- orthorhombic NbFeNiRh (Pmmm): DFT (r2SCAN) elastic shear modulus 109 GPa, elastic modulus 280 GPa, Poisson's coefficient ν 0.28, ρ 9.71 g cm⁻³, inverse volume compressibility 215 GPa, Ranganathan–Ostoja-Starzewski anisotropy index 0.71
- tetragonal Hf4NbC5 (I4/m): DFT (r2SCAN) elastic shear modulus 205 GPa, elastic modulus 487 GPa, Poisson's coefficient ν 0.19, ρ 11.8 g cm⁻³, inverse volume compressibility 260 GPa, Ranganathan–Ostoja-Starzewski anisotropy index 0.01
- BaCuScS3 (Cmcm): DFT (r2SCAN) elastic shear modulus 39.0 GPa, elastic modulus 97.6 GPa, Poisson's coefficient ν 0.25, ρ 4.43 g cm⁻³, inverse volume compressibility 64.8 GPa, Ranganathan–Ostoja-Starzewski anisotropy index 0.40
- monoclinic CaY2IrO6 (P2_1/c): DFT (r2SCAN) elastic shear modulus 44.4 GPa, elastic modulus 121 GPa, Poisson's coefficient ν 0.36, ρ 6.66 g cm⁻³, inverse volume compressibility 143 GPa, Ranganathan–Ostoja-Starzewski anisotropy index 0.86
- TaMo (P4/nmm): DFT (r2SCAN) elastic shear modulus 83.9 GPa, elastic modulus 225 GPa, Poisson's coefficient ν 0.34, ρ 13.8 g cm⁻³, inverse volume compressibility 238 GPa, Ranganathan–Ostoja-Starzewski anisotropy index 0.57
- orthorhombic Pr2Cu2O5 (Pbam): DFT (r2SCAN) elastic shear modulus 60.3 GPa, elastic modulus 158 GPa, Poisson's coefficient ν 0.31, ρ 7.41 g cm⁻³, inverse volume compressibility 135 GPa, Ranganathan–Ostoja-Starzewski anisotropy index 1.5
- cubic CaZrRh4 (F-43m): DFT (r2SCAN) elastic shear modulus 75.0 GPa, elastic modulus 197 GPa, Poisson's coefficient ν 0.31, ρ 8.94 g cm⁻³, inverse volume compressibility 177 GPa, Ranganathan–Ostoja-Starzewski anisotropy index 0.31
- orthorhombic Hf4CN (Imma): DFT (r2SCAN) elastic shear modulus 47.7 GPa, elastic modulus 130 GPa, Poisson's coefficient ν 0.37, ρ 12.9 g cm⁻³, inverse volume compressibility 163 GPa, Ranganathan–Ostoja-Starzewski anisotropy index 11
- orthorhombic Y3Ag5Al6 (Immm): DFT (r2SCAN) elastic shear modulus 46.5 GPa, elastic modulus 119 GPa, Poisson's coefficient ν 0.28, ρ 5.90 g cm⁻³, inverse volume compressibility 89.9 GPa, Ranganathan–Ostoja-Starzewski anisotropy index 0.48
- 2H-BaMnO3 (P6_3/mmc): r²SCAN+U elastic shear modulus 26 GPa, elastic modulus 72 GPa
- monoclinic KNaSb2S4 (C2): r²SCAN+rVV10 elastic shear modulus 11 GPa, elastic modulus 29 GPa
- Sc4BiAsTe2 (P2/m): DFT (r2SCAN) elastic shear modulus 43.1 GPa, elastic modulus 107 GPa, Poisson's coefficient ν 0.24, ρ 6.04 g cm⁻³, inverse volume compressibility 70.1 GPa, Ranganathan–Ostoja-Starzewski anisotropy index 0.59
- PbFCl-type BaHBr: r²SCAN+rVV10 elastic shear modulus 19 GPa, elastic modulus 48 GPa
- triclinic C11H20N2O4 (P-1): r²SCAN+rVV10 elastic shear modulus 8.3 GPa, elastic modulus 20.9 GPa, Poisson's coefficient ν 0.26, ρ 1.50 g cm⁻³, inverse volume compressibility 14.7 GPa, Ranganathan–Ostoja-Starzewski anisotropy index 0.42
- Sr2SnS3F2 (Pnma): DFT (r2SCAN) elastic shear modulus 28.9 GPa, elastic modulus 72.7 GPa, Poisson's coefficient ν 0.26, ρ 4.22 g cm⁻³, inverse volume compressibility 49.7 GPa, Ranganathan–Ostoja-Starzewski anisotropy index 0.17
- orthorhombic Sn3SbO8 (Immm): DFT (r2SCAN) elastic shear modulus 88 GPa, elastic modulus 229 GPa
- orthorhombic Sr2Pt2Ga (Immm): DFT (r2SCAN) elastic shear modulus 32.3 GPa, elastic modulus 83.9 GPa, Poisson's coefficient ν 0.30, ρ 8.90 g cm⁻³, inverse volume compressibility 68.0 GPa, Ranganathan–Ostoja-Starzewski anisotropy index 0.38
- orthorhombic Mg2NiPdAs2 (Ibam): DFT (r2SCAN) elastic shear modulus 39.5 GPa, elastic modulus 104 GPa, Poisson's coefficient ν 0.32, ρ 6.06 g cm⁻³, inverse volume compressibility 93.2 GPa, Ranganathan–Ostoja-Starzewski anisotropy index 0.15
- MnNi6Rh2 (C2/m): DFT (r2SCAN) elastic shear modulus 92.9 GPa, elastic modulus 240 GPa, Poisson's coefficient ν 0.29, ρ 9.66 g cm⁻³, inverse volume compressibility 194 GPa, Ranganathan–Ostoja-Starzewski anisotropy index 1.1
- CuNiF5 (P-1): r²SCAN+U elastic shear modulus 29.4 GPa, elastic modulus 73.5 GPa, Poisson's coefficient ν 0.25, ρ 4.21 g cm⁻³, inverse volume compressibility 41.9 GPa, Ranganathan–Ostoja-Starzewski anisotropy index 4.3
- cubic CaMgAgAu (F-43m): DFT (r2SCAN) elastic shear modulus 14.2 GPa, elastic modulus 39.4 GPa, Poisson's coefficient ν 0.39, ρ 7.28 g cm⁻³, inverse volume compressibility 60.5 GPa, Ranganathan–Ostoja-Starzewski anisotropy index 0.02
- AcMgAgP2 (P3m1): DFT (r2SCAN) elastic shear modulus 42.5 GPa, elastic modulus 106 GPa, Poisson's coefficient ν 0.25, ρ 5.96 g cm⁻³, inverse volume compressibility 71.8 GPa, Ranganathan–Ostoja-Starzewski anisotropy index 0.12
- MnNi2Pt (P4/mmm): DFT (r2SCAN) elastic shear modulus 99.3 GPa, elastic modulus 255 GPa, Poisson's coefficient ν 0.28, ρ 12.2 g cm⁻³, inverse volume compressibility 195 GPa, Ranganathan–Ostoja-Starzewski anisotropy index 0.81
- monoclinic Zn7Fe22O40 (Cm): r²SCAN+U elastic shear modulus 73 GPa, elastic modulus 192 GPa
- hexagonal W4Cr3 (P6/mmm): DFT (r2SCAN) elastic shear modulus 109 GPa, elastic modulus 293 GPa, Poisson's coefficient ν 0.34, ρ 15 g cm⁻³, inverse volume compressibility 305 GPa, Ranganathan–Ostoja-Starzewski anisotropy index 0.35
- tetragonal Ga2SbSe4 (P4/nnc): r²SCAN+rVV10 elastic shear modulus 21.9 GPa, elastic modulus 51.7 GPa, Poisson's coefficient ν 0.18, ρ 5.21 g cm⁻³, inverse volume compressibility 25.8 GPa, Ranganathan–Ostoja-Starzewski anisotropy index 0.46
- orthorhombic SmNiSi2 (Cmcm): DFT (r2SCAN) elastic shear modulus 74.3 GPa, elastic modulus 187 GPa, Poisson's coefficient ν 0.26, ρ 6.59 g cm⁻³, inverse volume compressibility 127 GPa, Ranganathan–Ostoja-Starzewski anisotropy index 0.25
- ScAlN2 (P3m1): DFT (r2SCAN) elastic shear modulus 105 GPa, elastic modulus 266 GPa
- KV3Sb5 (P6/mmm): r²SCAN+rVV10 elastic shear modulus 14.2 GPa, elastic modulus 37.7 GPa, Poisson's coefficient ν 0.33, ρ 5.73 g cm⁻³, inverse volume compressibility 28.7 GPa, Ranganathan–Ostoja-Starzewski anisotropy index 9.0
- tetragonal MgHgTe2 (I-42d): r²SCAN+rVV10 elastic shear modulus 13 GPa, elastic modulus 35 GPa
- monoclinic Sc2PtSi (P2_1/m): DFT (r2SCAN) elastic shear modulus 54.8 GPa, elastic modulus 142 GPa, Poisson's coefficient ν 0.29, ρ 6.93 g cm⁻³, inverse volume compressibility 109 GPa, Ranganathan–Ostoja-Starzewski anisotropy index 1.0
- fluorapatite (Ca5(PO4)3F): DFT (r2SCAN) elastic shear modulus 44.7 GPa, elastic modulus 116 GPa, Poisson's coefficient ν 0.30, ρ 3.21 g cm⁻³, inverse volume compressibility 93.6 GPa, Ranganathan–Ostoja-Starzewski anisotropy index 0.22 [measured: shear modulus 46.4 GPa (fluorapatite, mineral, ultrasonic), Young's modulus 119 GPa (ceramic), Poisson's ratio 0.27 (fluorapatite), density 3.2007 g/cm³ (fluorapatite, 298 K, X-ray density, X-ray diffraction), bulk modulus 94 GPa (apatite, powder, natural mineral, isotropic compact, extrapolated from high pressure to full density, ultrasonic wave propagation)]